At the DFT-r2SCAN level, AlF₃ [Cmmm] (remark: has imaginary modes; without LO-TO splitting) shows a highest optical phonon frequency at Γ of 682 cm⁻¹.
According to r2SCAN + spin-orbit coupling, Mg₂ZnCrN₄ [I4̄2m] (remark: The undoped crystal's own electrons and holes change the coefficient by 10 μV/K or more up to 10¹⁹ per cm³ at 900 K, and the second set's often at heavier doping and lower temperature too. Those values hang on the gap, and on giving electrons and holes the same relaxation time. r2SCAN usually makes a gap too narrow. HSE06 gives these bands a gap of 1.91 eV) has a Seebeck coefficient along a at zero doping and T = 600 K of -219 μV K⁻¹, a Seebeck coefficient along a at zero doping and T = 900 K of -159 μV K⁻¹, a thermopower S (undoped, c direction, 600 K) of -166 μV K⁻¹ and a thermopower S (undoped, c direction, 900 K) of -75 μV K⁻¹.
At the TM level, a (110)-oriented FrCuAs surface [C2/m] (11.9 Å film) shows a surface electron affinity (EA) of 3.65 eV.
According to DFT-HSE06, Mn12O5F19 [P1] has a theoretical band gap in one spin channel of 6.17 eV.
At the DFT-r2SCAN level, LiPoO₂Br [P2₁/m] shows a distance to the convex hull of 0.0 meV per atom, an E_coh of 3.52 eV/atom, a D_calc of 5.81 g cm⁻³ and a spin-orbit-corrected formation energy per atom of -1.250 eV/atom.
According to r2SCAN+rVV10, CsIn₂PuBr₆ [P1] has an electron density-of-states effective mass of 19 m_0, an electron effective density of states (Nc) at 300 K of 2e+21 per cm³, an energy of the next same-spin conduction band above the lowest conduction band of 0.03 eV, an energy separation to the opposite-spin conduction band minimum of 1.61 eV, an effective hole mass for density of states calculations of 18 m_0 and a valence band effective density of states N_v at 300 K of 1.9e+21 per cm³.
At the r2SCAN+U level, AgFe(CO₃)₂ [R3̄] shows a nearest-neighbour C–O distance of 1.28 angstrom, a nearest-neighbour Fe–O distance of 2.02 angstrom and a nearest-neighbour Ag–O distance of 2.48 angstrom.
At the r2SCAN+rVV10 with HSE06 band edges level, a film of face-centered cubic Pd (110) on bixbyite Dy₂O₃ (110) (remark: this method failed a lab check: a barrier's change between two metals on one substrate; 4f levels left out) shows an n-type Schottky barrier of 2.51 eV and a p-type Schottky barrier of 2.98 eV.